| Formula | Theory | Lowest Γ-point phonon frequency excluding acoustic modes (imaginary reported as negative) [1/cm] |
|---|---|---|
| ThCr2Si2-type BaRh2As2 | SevenNet-l3i5 (machine-learned potential) | 63.36 |